formula & symmetry & case & functional & remark & result \\
\hline
Ga3Na2N3 & P3m1 & - & r²SCAN & - & net magnetization 0.00 Bohr magnetons per atom \\
AgRhCsAs & P4/nmm & - & r²SCAN & - & net magnetization 0.00 Bohr magnetons per atom \\
ZnNa2GeS4 & C2/c & - & r²SCAN & without LO-TO splitting & highest phonon wavenumber at q = 0 (without LO–TO splitting) 433 cm⁻¹ \\
hcp elemental cadmium & P6_3/mmc & [0001], [11-20] shear strain component = +1.5% & PET-OMat-S (machine-learned potential) & - & E_strained − E_unstrained 0.128 meV/atom; shearing stress (τ) 0.118 GPa \\